Simulation summary

1. AgFeBrCl3 (P1): r²SCAN+U+rVV10 total magnetic moment per atom 0.00 μB/atom
2. olivine Mn$_{2}$GeO$_{4}$: r²SCAN+U total magnetic moment per atom 0.00 μB/atom
3. ordered Mg$_{0.5}$Zn$_{0.5}$O (P3m1, trigonal): HSE06 total magnetic moment per atom 0.00 μB/atom
4. strontium manganese oxide SrMn$_{4}$O$_{8}$ (C2/m, monoclinic): r²SCAN total magnetic moment per atom 0.00 μB/atom
5. intermetallic Co$_{3}$PtNi$_{2}$ (I4$_{1}$/amd, tetragonal): r²SCAN total magnetic moment per atom 1.25 μB/atom
6. Ag$_{2}$Si$_{3}$O$_{7}$ (Cmc2$_{1}$, orthorhombic): r²SCAN total magnetic moment per atom 0.00 μB/atom
7. thallium indium tantalum sulfide Tl$_{2}$InTaS$_{5}$ (P-1, triclinic): r²SCAN total magnetic moment per atom 0.00 μB/atom
8. hafnium nitride Hf$_{4}$N$_{3}$ (R3m, rhombohedral): r²SCAN total magnetic moment per atom 0.10 μB/atom
9. Co2Ni3Cu2 (I4mm), (100) surface, 6.1 Å film: SOGGA total magnetic moment per atom 0.80 μB/atom
10. AgSeCN (R3m): r²SCAN total magnetic moment per atom 0.00 μB/atom
11. gadolinium gallium oxide Gd$_{3}$GaO$_{6}$ (Cmc2$_{1}$, orthorhombic): r²SCAN (remark: the magnetic order is undecided) total magnetic moment per atom 0.00 μB/atom
12. intermetallic Mn$_{4}$Fe$_{3}$Ga$_{2}$ (P-1, triclinic): r²SCAN total magnetic moment per atom 0.00 μB/atom
13. YCoIn4 (Cmcm): r²SCAN total magnetic moment per atom 0.00 μB/atom
14. copper zinc titanium selenide Cu$_{2}$ZnTiSe$_{4}$ (P-42m, tetragonal): r²SCAN total magnetic moment per atom 0.00 μB/atom
15. ordered Na$_{0.5}$Li$_{0.5}$MnBr$_{3}$ (R3, rhombohedral): r²SCAN+U+rVV10 total magnetic moment per atom 0.00 μB/atom
16. Au$_{2}$BaSiS$_{4}$ (C222$_{1}$, orthorhombic): r²SCAN total magnetic moment per atom 0.00 μB/atom
17. iron indium antimonide Fe$_{6}$InSb (P4/mmm, tetragonal), +3.6% biaxial strain in the (001) plane, other dimensions held: GGA-PBEsol total magnetic moment per atom 1.82 μB/atom
18. Ti2VAl (Cmcm): r²SCAN total magnetic moment per atom 0.47 μB/atom
19. Ba3(BO3)P (P63/mmc): r²SCAN+rVV10 total magnetic moment per atom 0.00 μB/atom
20. Rb$_{6}$PF$_{12}$ (R-3, rhombohedral): r²SCAN total magnetic moment per atom 0.05 μB/atom
21. intermetallic Fe$_{4}$Co$_{5}$ (I4/mmm, tetragonal): GGA-PBEsol total magnetic moment per atom 2.11 μB/atom
22. intermetallic Fe$_{2}$Ni$_{3}$Pt (P4/mmm, tetragonal): LDA total magnetic moment per atom 1.20 μB/atom
23. Mg3FePt4 (P4/mmm): r²SCAN total magnetic moment per atom 0.00 μB/atom
24. calcium nickel fluoride CaNiF$_{6}$ (R-3, rhombohedral): r²SCAN total magnetic moment per atom 0.00 μB/atom
25. intermetallic CrIr$_{4}$CuGa$_{2}$ (P4/mmm, tetragonal): r²SCAN total magnetic moment per atom 0.00 μB/atom
26. barium cerium yttrium oxide Ba$_{2}$CeYO$_{5}$ (Cmc2$_{1}$, orthorhombic): r²SCAN+U total magnetic moment per atom 0.00 μB/atom
27. CdGe$_{2}$VO$_{6}$ (R3, rhombohedral): r²SCAN+U (remark: the magnetic order is undecided) total magnetic moment per atom 0.00 μB/atom
28. Al$_{2}$FeCa$_{2}$Si$_{3}$O$_{13}$ (P2$_{1}$/m, monoclinic): r²SCAN+U total magnetic moment per atom 0.00 μB/atom
29. MoO3 (R-3): r²SCAN+U total magnetic moment per atom 0.00 μB/atom
30. Dy6H8O3Cl4 (P3m1): r²SCAN+rVV10 (remark: 4f moments left out) total magnetic moment per atom 0.00 μB/atom
31. FeNbBC (P4/nmm, tetragonal), on the lattice of HfFeBC: MS2 total magnetic moment per atom 0.46 μB/atom
32. silver chromium fluoride Ag$_{2}$CrF$_{6}$ (P4$_{2}$/mnm, tetragonal): r²SCAN+U total magnetic moment per atom 0.22 μB/atom